Computed values

Compound & Symmetry & Functional & Remark & Net magnetic moment [μB/formula unit] \\
\hline
KAu₃S₂ (potassium gold sulfide) & No. 164 & HSE06 & - & 0.00 \\
ZnTa₂O₆ (zinc tantalum oxide) & No. 162 & r2SCAN & - & 0.00 \\
Cs2MoOCl5 & I4mm & PBEsol & another spin order may be lower & 1.00 \\
RuRhInSb₄ (ruthenium rhodium indium antimonide) & No. 14 & r2SCAN+rVV10 & - & 0.00 \\
proustite (Ag₃AsS₃) & - & r2SCAN+rVV10 & - & 0.00 \\
pyrophanite (MnTiO3) & R-3 & HSE06 & - & 0.00 \\
Y3Ni2In3 & P-62m & r2SCAN & - & 0.00 \\
CaHfO₃ (calcium hafnium oxide) & No. 161 & r2SCAN & - & 0.00 \\
Mn₂AuSnS₄ (manganese gold tin sulfide) & No. 121 & LDA & - & 0.00 \\
intermetallic RbK₇ZnSn & No. 160 & r2SCAN & - & 0.00 \\
Cd2SeS & P3m1 & HSEsol & - & 0.00 \\
ZrV2O6F2 & P-3m1 & r2SCAN & - & 0.00 \\
InGa₃S₄ (indium gallium sulfide) & No. 194 & r2SCAN+rVV10 & - & 0.00 \\
Nb₂Pt₃S₈ (niobium platinum sulfide) & No. 55 & r2SCAN+rVV10 & - & 0.00 \\
Fe₃Pd₂BiAs (iron palladium bismuth arsenide) & No. 227 & PBE & another spin order may be lower & 7.69 \\
AlAg₂BO₄ & No. 82 & B3LYP & - & 0.00 \\
Co9Al2Ga & Immm & rev-vdW-DF2 & another spin order may be lower & 11.55 \\
Mg₂Ti₃O₈ (magnesium titanium oxide) & No. 2 & PBE0 & - & 0.00 \\
K₃AgCl₆ (potassium silver chloride) & No. 14 & HSEsol & - & 0.00 \\
CuNiCl₄ (copper nickel chloride) & No. 82 & r2SCAN & - & 3.0 \\
NaWS₃ (sodium tungsten sulfide) & No. 2 & r2SCAN+rVV10 & - & 0.00 \\
intermetallic Mg₃Ag₂ & No. 139 & r2SCAN & - & 0.00 \\
ScGaN2 & Pna21 & HSE06 & - & 0.00 \\
NiPdO₃ (nickel palladium oxide) & No. 15 & r2SCAN+U & - & 0.00 \\
Ba2CoSi2O7 & P-421m & r2SCAN+U & - & 0.00 \\
CaFe₂As₂ (calcium iron arsenide) & No. 139 & r2SCAN & - & 0.00 \\
intermetallic Zr₂NiAl₃ & No. 194 & r2SCAN & - & 1.70 \\
Sn₂O₃ (tin oxide) & No. 148 & optB86b-vdW & - & 0.00 \\
WMoCl₆ (tungsten molybdenum chloride) & No. 1 & r2SCAN+rVV10 & - & 0.00 \\
NaBi₂OsO₆ (sodium bismuth osmium oxide) & No. 146 & r2SCAN & - & 0.00 \\
intermetallic FeCo₃ & No. 166 & HISS & another spin order may be lower & 8.60 \\
SmRu2Si2 & I4/mmm & PBEsol+SOC & other calculations of this phase find no net moment & 5.64 \\